According to MS2, KCuIn2Se4 (space group I-42m) (remark: doubtful: it includes the strain energy of another functional's geometry) has a formation enthalpy of -0.54 eV atom⁻¹.